DFT results

Calculations on Ga2AlP3 (space group P3m1) with PBEsol, with HSE06's band energies yield a percentage of hole resistivity due to acoustic phonon scattering (rounded to the nearest 5%) of 20 %, a momentum scattering time of holes of 63 fs, a hole mobility μh along the tetragonal, trigonal or hexagonal c axis of 130 cm²/(V s), a μh (best axis, full matrix elements) of 230 cm²/(V s), a p-type Seebeck coefficient magnitude predicted by that model for 10¹⁸ carriers/cm³ of 450 uV/K and a HSE06 valence-band density-of-states mass of 0.87 mₑ.